PtAu₂ (space group P3̄m1, no. 164) was studied in r2SCAN meta-GGA, where its magnetic moment equals 0.0 μB per atom.

Nb₂Cu₃Al(101̄0) surface (space group P6₃/mmc, no. 194) (4.3 Å thin film) was studied in GGA-PBEsol, where its magnetic moment equals 0.0 μB per atom.

Within r2SCAN meta-GGA, CoVWN4 (space group I-4) is found to have a magnetic moment of 0.3 μB per atom.

LaYMgZn (space group P4mm, no. 99) was studied in r2SCAN meta-GGA, where its magnetic moment equals 0.1 μB per atom.

V2Ti2O7 (space group Fd-3m) (on the lattice of Al2Ti2O7) was studied in DFT-LDA, where its magnetic moment equals 0.4 μB per atom.

Within r2SCAN meta-GGA, Cr23C6-type Fe₂₃B₆ is found to have a magnetic moment of 2.0 μB per atom.

Within r2SCAN meta-GGA, NaLi₂NpO₄ (space group Cm, no. 8) is found to have a magnetic moment of 0.0 μB per atom.

InCrBF₆ (space group P1, no. 1) (UUD spin structure) was studied in revPBE0, where its magnetic moment equals 0.1 μB per atom.

Hg₄As₆O₁₁ (space group C2/c, no. 15) was studied in r2SCAN+rVV10, where its magnetic moment equals 0.0 μB per atom.

Within r2SCAN meta-GGA, Rb₂AcOsO₆ (space group Fm3̄m, no. 225) is found to have a magnetic moment of 0.1 μB per atom.

Within r2SCAN meta-GGA, Ra₂PuSnO₆ (space group Fm3̄m, no. 225) is found to have a magnetic moment of 0.0 μB per atom.

Within BEEF-vdW, LiReCl₆ (space group C2/m, no. 12) is found to have a magnetic moment of 0.2 μB per atom.

CuMnO2 (space group P-1) (-2% uniaxial strain along [100]) was studied in vdW-DF2, where its magnetic moment equals 0.0 μB per atom.

Within r2SCAN meta-GGA, Y₆Pt₂S (space group P2₁/c, no. 14) is found to have a magnetic moment of 0.1 μB per atom.

MnFe₈Ni₃ (space group Pmmm, no. 47) (lattice parameters set to MnFe₈Pd₃ values) was studied in r2SCAN meta-GGA, where its magnetic moment equals 2.5 μB per atom.

Within r2SCAN+rVV10, Ca₃ZnTe₄ (space group P4̄3m, no. 215) is found to have a magnetic moment of 0.0 μB per atom.

Within r2SCAN+U, Tutton's salt K₂Fe(SO₄)₂·6H₂O is found to have a magnetic moment of 0.1 μB per atom.

MgV₅O₁₀ (space group P1, no. 1) was studied in r2SCAN+U, where its magnetic moment equals 0.4 μB per atom.

Tl₅NpSe₄ (space group C2/m, no. 12) was studied in r2SCAN+rVV10, where its magnetic moment equals 0.4 μB per atom.

TiSn₉O₂₀ (space group C2/m, no. 12) was studied in r2SCAN meta-GGA, where its magnetic moment equals 0.0 μB per atom.

Within DFT-LDA, Hf₃Ir₄Si₄ (space group Immm, no. 71) is found to have a magnetic moment of 0.0 μB per atom.

Tl4Cu3CdF12 (space group Im-3) was studied in r2SCAN meta-GGA, where its magnetic moment equals 0.1 μB per atom.

Within GGA-PBEsol, NiPt (space group P3m1) is found to have a magnetic moment of 0.5 μB per atom. In experiments on NiPt (disordered, Fm-3m), the saturation moment per atom is 0.25 μB (disordered, vibrating sample magnetometer).

Within GGA-PBEsol, SrCuCl₄ (space group I4/mcm, no. 140) is found to have a magnetic moment of 0.2 μB per atom.

KAg₂NpCl₈ (space group P1̄, no. 2) was studied in r2SCAN+U, where its magnetic moment equals 0.0 μB per atom.

ScReSi (space group Pnma, no. 62) was studied in r2SCAN meta-GGA, where its magnetic moment equals 0.0 μB per atom.

Ba₂NiF₆(0001) surface (space group P3̄m1, no. 164) (9.0 Å thin film) was studied in GGA-PBEsol, where its magnetic moment equals 0.2 μB per atom.

Sr₃PaO₆ (space group R3̄, no. 148) was studied in r2SCAN meta-GGA, where its magnetic moment equals 0.1 μB per atom.

Rb4Fe3F12 (space group C2/m) was studied in r2SCAN+U, where its magnetic moment equals 0.3 μB per atom.

Within r2SCAN+rVV10, Co₅Al₂Te₃ (space group P3̄m1, no. 164) (remark: the magnetic order is undecided) is found to have a magnetic moment of 0.3 μB per atom.

wurtzite gallium antimonide (space group P6₃mc, no. 186) was studied in r2SCAN+rVV10, where its magnetic moment equals 0.0 μB per atom.

Within r2SCAN meta-GGA, Ca₂Co₂P₂N (space group C2/m, no. 12) is found to have a magnetic moment of 0.2 μB per atom.